DFT results

When Ru₂CaSe₅ in P2₁/m, No. 11 is calculated with r²SCAN, the E_form is -0.66 eV/atom.
We ran r2SCAN+U on TaMn₂Ba₃O₉ in C2/m, No. 12 and found that its elastic constant C44 is 95.3 GPa, its elastic constant C55 is 91.0 GPa, its elastic constant C66 is 105 GPa, its elastic constant C15 is 40.5 GPa, its elastic constant C25 is -7.0 GPa and its elastic constant C35 is 21.3 GPa.
We ran r2SCAN+U on Rb4U3Si4O17 in C2/m and found that its density-of-states mass of conduction electrons is 19 m_0, its N_C (300 K) is 2e+21 cm^-3, its ΔE to next CB (same spin) is 0.00 eV, its valence-band density-of-states effective mass is 17 m_0, its effective DOS N_v (T = 300 K) is 1.8e+21 cm^-3 and its energy offset ΔE to the next same-spin valence band is 0.33 eV.
We ran r2SCAN+rVV10 on C₂₀H₁₆N₂O in P-1, No. 2 and found that its average electron effective mass is 16.00 m_0.
We ran r2SCAN+rVV10 on amorphous Ta80Ti13Si7 oxide (remark: a learned potential made the glass) and found that its constant-volume specific heat (harmonic approximation, 500 K) is 0.386 J/(g K) and its constant-volume specific heat (harmonic approximation, 600 K) is 0.401 J/(g K).
When the (100) facet of C15 Ir₂Gd (terminated by a half layer of Gd over 2 Ir) is calculated with r²SCAN, the WF is 3.73 eV.
When AsAuF6 in Fm-3m is calculated with GGA-PBEsol, the volume per atom is 18.5 Å3/atom.
We ran r²SCAN on ScZrIr2Ga4 in Amm2 and found that its R at λ = 450 nm is 48 %, its R at λ = 550 nm is 48 %, its R at λ = 633 nm is 56 % and its R at λ = 650 nm is 57 %.